HSE06 with 30% exact exchange gives Rh₂MoO₆ in #162 (share: 30) a HSE06 band gap with 30% exact exchange of 1.07 eV.